{"compound": "tetragonal SnCdSTe", "space_group": "P4/mmm", "method": "DFT (LDA)", "unit cell volume [Å³]": 100.1, "number of formula units Z": 1}
{"compound": "monoclinic SnZrO4", "space_group": "P2/c", "method": "DFT (PBEsol)", "unit cell volume (Z = 2) [Å³]": 172.1}